First-principles data

Q: What does r2SCAN+rVV10 give for HgH2SCl2 (Cmc21)?
A: The distance to the convex hull is 28 meV per atom, the cohesive energy (E_coh) is 2.36 eV atom⁻¹, the volumetric mass density is 4.50 g cm⁻³ and the SOC-corrected formation energy is -0.502 eV atom⁻¹.

Q: What does r²SCAN give for palladium arsenide (Pd2As) (Amm2, No. 38)?
A: The ħω_p is 5.19 eV, the rms band velocity at the Fermi level is 5.63 ×10⁵ m/s, the resistivity–mean free path product (ρλ) is 11.6 ×10⁻¹⁶ Ω m², the plasma frequency along the direction where it is lowest is 4.35 eV, the maximum Drude plasma frequency is 5.95 eV and the ρλ product along the best axis is 8.67 ×10⁻¹⁶ Ω m².

Q: What does r2SCAN with spin–orbit coupling give for the Sc-Co-Ir compound Sc4CoIr2 (R-3m, No. 166)?
A: The MCA constant is 2.15 MJ/m³.

Task: estimate the HSE06 result for Ti-site Mn in orthorhombic La2TiO5 (remark: further charges may be stable).
Answer: transition level ε(2-/-) measured from the VBM 2.93 eV and transition level ε(2-/-) measured down from the CBM 2.20 eV

Task: estimate the PBEsol+DMFT result for the (110) face of Zr-Nb-Ru compound ZrNbRu2 (Fm-3m, No. 225) (slab thickness = 4.5 Å).
Answer: largest long-lived d-shell local moment in the paramagnetic state 0.115 Bohr magnetons, highest instantaneous on-site magnetic moment of the d electrons 1.718 Bohr magnetons and quasiparticle mass enhancement 1.105

Task: estimate the r²SCAN result for the Zr-Rh-Cu compound Zr4RhCu (I422, No. 97).
Answer: electron occupation of the 4d subshell per zirconium atom 3.1, normalized first moment of the occupied Zr 4d projected density of states about EF -1.52 eV, electron occupation of the 4d subshell per rhodium atom 8.3, normalized first moment of the occupied Rh 4d projected density of states about EF -3.13 eV, electron occupation of the 3d subshell per copper atom 9.6 and normalized first moment of the occupied Cu 3d projected density of states about EF -3.70 eV

Q: What does r2SCAN+rVV10 give for Te60S32Ge8 glass (remark: a learned potential made the glass; this method failed its lab check; its conductivities tend to be low)?
A: The AF thermal conductivity at 100 K is 0.128 W/m-K, the AF thermal conductivity at 150 K is 0.133 W/m-K, the AF thermal conductivity at 200 K is 0.135 W/m-K, the AF thermal conductivity at 250 K is 0.137 W/m-K, the AF thermal conductivity at 400 K is 0.138 W/m-K and the AF thermal conductivity at 500 K is 0.138 W/m-K.

Task: estimate the r2SCAN+U result for calcium cobalt neptunium oxide (CaCoNpO6) (P-31c, No. 163).
Answer: electron occupation of the 3d subshell per cobalt atom 7.1, Co 3d-band center vs. VBM (occupied states) -2.31 eV, electron occupation of the 6d subshell per neptunium atom 1.7, Np 6d-band center vs. VBM (occupied states) -4.14 eV, electron occupation of the 5f subshell per neptunium atom 3.5 and Np 5f-band center vs. VBM (occupied states) -2.36 eV

Task: estimate the LAK result for the Ti-Zn-Ga compound Ti3Zn2Ga (P4/mmm, No. 123).
Answer: density of states within about 0.2 eV of the Fermi energy 0.933 states/eV per atom

Task: estimate the PBEsol result for calcium rhodium nitride (Ca2RhN2) (I4/mmm, No. 139).
Answer: average volume per atom 15.4 Å³/atom

Q: What does DD-PBE0 give for CaZn3S2Se2 (Amm2, No. 38)?
A: The calculated minimum vertical band gap is 2.368 eV.

Task: estimate the HSE06 with spin–orbit coupling result for antifluorite dimagnesium carbide.
Answer: undoped Seebeck coefficient at 900 K in the density-of-states scattering model -773 μV K⁻¹

Task: estimate the r²SCAN result for zirconium silicide (Zr5Si4) (P6_3/mcm, No. 193) (remark: metallic, and in good metals electrons carry most of the heat).
Answer: K/G 1.46, vl 6.73 km s⁻¹, shear-wave speed cs 4.03 km s⁻¹, mean sound speed 4.45 km s⁻¹, T_Debye 502 K and minimum lattice thermal conductivity κ_min 1.2 W/m-K

Task: estimate the r²SCAN result for yttrium metaphosphate (C222_1, No. 20).
Answer: average on-site harmonic force constant for yttrium 206 N/m, average on-site harmonic force constant for phosphorus 1048 N/m and average on-site harmonic force constant for oxygen 397 N/m

Q: What does r2SCAN+U, at 300 K with vibrations give for barium nickel scandium oxide (BaNi2Sc8O15) (Cmc2_1, No. 36)?
A: The r2SCAN+U volume at 300 K including vibrational effects is 12.18 Å³/atom.

Q: What does r2SCAN with spin–orbit coupling give for holes in Be4Te3Se (P-4m2)?
A: The 600 K Seebeck coefficient when doped to 1e+18 carriers per cubic centimeter is 525 μV K⁻¹, the 600 K Seebeck coefficient when doped to 1e+19 carriers per cubic centimeter is 333 μV K⁻¹, the 600 K Seebeck coefficient when doped to 1e+20 carriers per cubic centimeter is 168 μV K⁻¹ and the 600 K Seebeck coefficient when doped to 1e+21 carriers per cubic centimeter is 50 μV K⁻¹.

Task: estimate the r2SCAN+rVV10 with HSE06 band edges result for BaMg2Bi2(0001) (P-3m1) with a Li2O(111) (Fm-3m) overlayer, lattice match 2.
Answer: valence-band offset (Li2O minus BaMg2Bi2) -3.37 eV and conduction-band offset (Li2O minus BaMg2Bi2) 2.73 eV

Task: estimate the r2SCAN with spin–orbit coupling result for platinum disulfide (R-3m, No. 166) (remark: The undoped crystal's own electrons and holes change the coefficient by 10 μV/K or more up to 10¹⁹ per cm³ at 900 K, and the second set's often at heavier doping and lower temperature too. Those values, of which some even have their sign reversed, hang on the gap, and on giving electrons and holes the same relaxation time. r2SCAN usually makes a gap too narrow. HSE06 gives these bands a gap of 1.55 eV).
Answer: intrinsic Seebeck coefficient along the a axis at 600 K -404 μV K⁻¹, intrinsic Seebeck coefficient along the a axis at 900 K -285 μV K⁻¹, intrinsic Scc(600 K) -716 μV K⁻¹ and intrinsic Scc(900 K) -503 μV K⁻¹

Q: What does r2SCAN+rVV10 give for zinc carbide (ZnC) (P-3m1, No. 164)?
A: The luminous transmittance of a 10 nm thick film is 56 %, the hyperbolic spectral bandwidth Δ(ħω) is 1.22 eV and the average interband ε₂ between 800 and 2500 nm is 11.

Task: estimate the r²SCAN result for Eu7H12Cl2 (P-6).
Answer: splitting between the top valence band and the next same-spin band 0.00 eV

Task: estimate the r²SCAN result for strontium aluminum osmium oxide (Sr2AlOsO6) (Fm-3m, No. 225).
Answer: volumetric mass density 7.05 g cm⁻³, energy relative to competing phases -49 meV per atom and cohesive energy (E_coh) 5.86 eV atom⁻¹

Q: What does r²SCAN give for Tm2Si2O7 (P-1)?
A: The effective hole mass at 7 degrees from the direction perpendicular to the a–c plane is 7.3 m₀ and the mh at 5° to [100] is 26 m₀.

Task: estimate the r²SCAN result for HoSeF (Pnma, No. 62).
Answer: electron polaron coupling constant α 3.83, electron polaron binding energy Ep 135 meV, Frohlich coupling strength for holes 2.51, polaron binding energy for holes 87 meV, polaron effective mass mp* (holes) 1.4 m₀ and average LO phonon energy 33 meV

Task: estimate the r2SCAN shifted to the HSE06 gap result for sodium pentafluoroantimonate(III) (P2_12_12_1, No. 19).
Answer: direct optical absorption onset E_onset at 1 μm⁻¹ 6.29 eV, calculated offset of the absorption onset above the band gap 0.04 eV, direct optical absorption onset E_onset at 10 μm⁻¹ 6.47 eV, direct optical absorption coefficient α at λ = 589 nm 0.00 per μm and ideal PCE at 0.5 μm absorber thickness (direct transitions only) 0.0 %